r2SCAN+D4 gives Cd2SeCl2 (P3m1) a heat of formation of -1.01 eV atom⁻¹.
r²SCAN gives BaPt2Zn3 (Cmcm, #63) a heat of formation of -0.62 eV atom⁻¹.
PBE predicts that Lu2O2Te (I4/mmm) has a heat of formation of -2.83 eV atom⁻¹.
PET-OMat-S (machine-learned potential) gives Ga3BP4 (P-43m, #215) a heat of formation of -0.29 eV atom⁻¹.
r2SCAN+rVV10 gives chromium(II) iodide (CrI2) (P63/mcm, #193) a heat of formation of -0.38 eV atom⁻¹. Experiment gives CrI2 (Cmcm) a formation enthalpy of -156.9 kJ/mol (298.15 K).
HSE06 predicts that Na2(H2O2)2(O2) (C2/m, #12) has a heat of formation of -0.73 eV atom⁻¹.
optB86b-vdW predicts that scheelite-type calcium selenate has a heat of formation of -1.78 eV atom⁻¹. In experiments on CaSeO4 (phase not stated), the formation enthalpy is -265.25 kcal/mol, or -1.9171 eV/atom (298 K).
r2SCAN+U predicts that KFePdF6 (P4/nmm, #129) has a heat of formation of -2.36 eV atom⁻¹.
r2SCAN+U predicts that Hg2Ni3F15 (P1, #1) has a heat of formation of -1.61 eV atom⁻¹.
PBE gives La2CoNiZn2 (Pmc21, #26) a heat of formation of -0.28 eV atom⁻¹.
r²SCAN gives LiHf2Re (Fm-3m, #225) a heat of formation of -0.19 eV atom⁻¹.
r²SCAN gives titanium diarsenide (TiAs2) (P4/nmm, #129) a heat of formation of -0.63 eV atom⁻¹.
r2SCAN+rVV10 gives Y5Pd2Bi (I4/mcm) a heat of formation of -0.76 eV atom⁻¹.
r²SCAN predicts that MnRuOs (Amm2, #38) has a heat of formation of 0.01 eV atom⁻¹.
PBE gives LaRuSi3 (I4mm, #107) a heat of formation of -0.69 eV atom⁻¹.
r²SCAN gives PbSi2O6 (P-31m, #162) a heat of formation of -2.27 eV atom⁻¹.
r²SCAN predicts that LaRu4Bi12 (Im-3) has a heat of formation of -0.10 eV atom⁻¹.
PET-OMat-S (machine-learned potential) gives VTiSi4 (F222, #22) a heat of formation of -0.52 eV atom⁻¹.
PBE predicts that SrNiO2 (Cmcm, #63) has a heat of formation of -1.79 eV atom⁻¹.
r2SCAN+U predicts that CoI6 (P-421c, #114) has a heat of formation of -0.11 eV atom⁻¹.
r2SCAN+rVV10 gives strontium peroxide (SrO2) (I4/mmm, #139) a heat of formation of -2.16 eV atom⁻¹. Measurements on it find a formation enthalpy of -633.5 kJ/mol (tetragonal, 298 K).
PBE predicts that K2LiInSb2 (P-4m2) has a heat of formation of -0.51 eV atom⁻¹.
r2SCAN+D4 predicts that S4I (C2/c) has a heat of formation of 0.02 eV atom⁻¹.
PET-OMat-S (machine-learned potential) predicts that Zr4PtPd3SiGe3 (Pm, #6) has a heat of formation of -0.96 eV atom⁻¹.